TiFe2O5 (Cmcm) / r2SCAN+U / ΔG_OH*: 1.52 eV / overpotential for water oxidation to O₂: 1.00 V / ΔG(OH* → O*): 2.23 eV / absolute deviation of ΔG_O − ΔG_OH from 1.6 eV: 0.63 eV